Computed values

## CeFe2Si2 (cerium iron silicide) in I4/mmm, tetragonal
r2SCAN meta-GGA results
net magnetic moment: 5.94 μB per formula unit

## Zr2CoS4 (zirconium cobalt sulfide) in Cm, monoclinic
HSE12s results
net magnetic moment: 1.15 μB per formula unit

## YSnF7 (yttrium tin fluoride) in P2_1, monoclinic
rev-vdW-DF2 results
net magnetic moment: 0.00 μB per formula unit

## Fe-Co-Ni compound Fe2CoNi in P4/mmm, tetragonal
DFT (PBE) results
net magnetic moment: 7.87 μB per formula unit